DFT results

r2SCAN linear response, Monte Carlo run on thiospinel copper thiochromite, transition: Curie finished: Curie temperature from linear response = 373 K; vs expt.: Curie temperature = 375 K
BEEF-vdW run on double perovskite lanthanum zinc titanate, (010)-oriented surface, 8.4 Å thick layer finished: surface IP = 6.0 eV